Simulation summary

## GaSnMoO6 (space group P42nm)
r²SCAN+U results
largest spin moment within a sphere: 0.57 μB
mean spin splitting in the top 1 eV of filled states: 0.049 eV
mean spin splitting in the bottom 1 eV of empty states: 0.10 eV
best other order less best altermagnet: 4.5 meV per magnetic atom

## Na2HfSi2O7 (space group P-1), O monovacancy, 2i site at (0.32, 0.78, 0.04)
r²SCAN with HSE06 band edges results
transition level above valence band (+2/0): 3.43 eV
transition level below conduction band (+2/0): 3.05 eV
transition level above valence band (0/-1): 6.12 eV
transition level below conduction band (0/-1): 0.36 eV

## MnPS3 (space group C2/m), (011) face, half a layer of S termination above half a layer of S, MnP, half a layer of S and 2 S
r²SCAN+rVV10 results
calculated gap at face: 1.88 eV

## Be2Ge2AsP3 (space group C2), C atom occupying an As lattice site
r²SCAN with HSE06 band edges results
transition level above valence band (0/-1): 0.04 eV
transition level below conduction band (0/-1): 1.45 eV

## ZnSiAsP (space group I2_12_12_1), bands: r2scan, direction: fastest, kelvin: 300, field: 100, length: 50
Monte Carlo on r²SCAN's valleys results
maximum drift velocity of electrons: 1.11 10⁷ cm/s
field at which electrons reach 90% of their maximum velocity: 37 kV/cm
fall of the electrons' velocity between the field of its maximum and twice that field: 9 %
drift velocity of electrons at 100 kV/cm: 1.08 10⁷ cm/s
mean energy of electrons at 100 kV/cm: 0.205 eV
mean velocity of electrons over their first 50 nm at 100 kV/cm: 1.30 10⁷ cm/s

## Sr5Au4Ge (space group P4/mmm)
r2SCAN results
interband ε2 (3 eV): 6.9
interband ε2 (5 eV): 4.5

## Hf4Zr5 (space group I4/mmm)
r2SCAN results
electrons per atom (filled shells, Hf 5d): 3.0
band centre from the Fermi level (filled shells, Hf 5d): -1.46 eV
electrons per atom (filled shells, Zr 4d): 3.1
band centre from the Fermi level (filled shells, Zr 4d): -1.41 eV

## Y3CuO6 (space group P-1), Cu self-interstitial
HSE06 results
remark: further charges may be stable
transition level above valence band (+3/+2): 0.06 eV
transition level below conduction band (+3/+2): 2.20 eV

## SrBeF4 (space group P2_1/c)
r2SCAN results
volume: 12.3 Å³ per atom

## Mg2OS (space group Pmmn)
r2SCAN results
band edge's slope at 300 K (conduction edge at a fixed lattice): -0.21 meV/K
band edge's zero point shift (conduction edge at a fixed lattice): -124 meV
band edge's shift at 300 K (conduction edge at a fixed lattice): -157 meV

## Ti4NiRh3 (space group P4/mmm)
r2SCAN results
elastic constant (C11): 272 GPa
elastic constant (C12): 150 GPa
elastic constant (C13): 171 GPa
elastic constant (C33): 253 GPa
elastic constant (C44): 51.6 GPa
elastic constant (C66): 52.4 GPa

## SrCa2WO6 (space group R3)
r2SCAN results
mean Bader basin volume (Sr): 16.7 Å³
mean Bader basin volume (Ca): 12.3 Å³
mean Bader basin volume (W): 8.8 Å³
mean Bader basin volume (O): 15.4 Å³

## Zr2Sn (space group I4/mmm)
PET-MAD-S 1.6 (machine-learned potential) results
elastic Debye temperature: 301.2 K

## MgYScIn (space group F-43m)
PBEsol results
elastic constant C44: 62.16 GPa
Drude plasma energy (mean over directions): 2.635 eV
resistivity times mean free path, ρλ (mean over directions): 21.23 10⁻¹⁶ Ω m²
Poisson's ratio (Hill average): 0.278

## TaPd3Au2 (space group Cmmm)
r2SCAN results
states at the Fermi level: 0.34 per eV per atom

## Pd16Se7 (space group I-43m)
r2SCAN results
colour CIELAB (L*): 73
colour CIELAB (a*): 2
colour CIELAB (b*): 7
colour CIELAB (C*): 7

## BaLaAuTeSe2 (space group Cmcm), F atom occupying a Te lattice site, at the defect's most favorable μ limit
r²SCAN+rVV10 with HSE06 band edges results
formation energy with Fermi level in mid gap: 1.72 eV

## BaW2O4(PO4)2 (space group P2_1/c)
r2SCAN results
bulk modulus: 67 GPa

## Pt5CuP (space group P4/mmm), using the Pt5AgP cell parameters
r2SCAN results
mean distance to the nearest neighbour: 2.550 Å
mean distance from the Cu site to its 12 nearest neighbours: 2.815 Å

## Sr2SeBr2 (space group R-3m)
vdW-DF-C09 results
volume: 33.2 Å³ per atom

## Fe2Pt9Au (space group P4/mmm)
r²SCAN + SOC results
magnetic anisotropy constant: -0.62 MJ/m³
magnetic anisotropy energy: -0.35 meV per magnetic atom
spin magnetisation: 0.65 T

## CaCoF5 (space group C2/m), -2% biaxial strain in the (001) plane
r2SCAN results
lattice constant a: 7.410 Å
lattice constant b: 8.145 Å
lattice constant c: 7.410 Å
density: 3.287 g/cm³
mean distance to the nearest neighbour: 1.925 Å
shortest distance from Co to its first shell of neighbours: 1.836 Å

## SrPd2As2 (space group P4/mmm)
r2SCAN results
nearest neighbours (Pd–As): 2.57 Å
nearest neighbours (Sr–As): 3.32 Å

## ZnIn2SnSb4 (space group I-42m)
r²SCAN+rVV10 results
mean Bader basin volume (Zn): 19.1 Å³
mean Bader basin volume (In): 27.3 Å³
mean Bader basin volume (Sn): 30.6 Å³
mean Bader basin volume (Sb): 39.6 Å³

## MnFe3Al4 (space group P4/mmm), Cr atom occupying a Fe lattice site (site 2 of 2), 1 out of 12
PBEsol results
substitution energy: 0.89 eV

## Na6WN4 (space group P6_3mc)
r2SCAN results
formation energy: -0.45 eV per atom

## Ca7TiIr16O48 (space group C2/m), (001) face
r2SCAN results
surface energy: 0.84 J/m²

## Cs2KCoH6 (space group Fm-3m)
MACE-MPA-0 (machine-learned potential) results
lowest optical phonon at the zone centre (negative if imaginary): 71.02 cm⁻¹

## Fm-3m Pb(100)/R-3c TeO3(11-20) interface, lattice match 2
r²SCAN+rVV10 results
shortest distance across: 2.19 Å
interface dipole: -4.11 eV

## LaAgIn5 (space group P4/mmm)
PET-MAD-S 1.6 (machine-learned potential) results
volume: 25.6 Å³ per atom

## Ba4Mn3O10 (space group Cmce)
r²SCAN+U results
remark: without scattering by spins
lattice thermal conductivity along a at 300 K by the Boltzmann equation in r2SCAN+U: 3.82 W/(m K)
lattice thermal conductivity along b at 300 K by the Boltzmann equation in r2SCAN+U: 2.27 W/(m K)
lattice thermal conductivity along c at 300 K by the Boltzmann equation in r2SCAN+U: 2.91 W/(m K)
lattice thermal conductivity in its best direction at 300 K by the Boltzmann equation in r2SCAN+U: 3.82 W/(m K)
mean lattice thermal conductivity with one isotope of each element at 300 K by the Boltzmann equation in r2SCAN+U: 3.01 W/(m K)

## Mg7Ag2Au2 (space group Imm2)
r2SCAN results
mean Bader basin volume (Mg): 7.1 Å³
mean Bader basin volume (Ag): 34.9 Å³
mean Bader basin volume (Au): 45.1 Å³